At the r2SCAN level, Zr6Ru2LiZn3 (I4mm) shows a unit cell volume of 431.7 Å³ and a number of atoms in the cell of 24.